Computed values

formula; space group; functional; mean field temperature [K]; magnon bandwidth [meV]; fastest magnon speed [km/s]
Sc-Ti-Zn compound Sc4TiZn5; P4/mmm, #123; DFT (r2SCAN); 128; 116; 39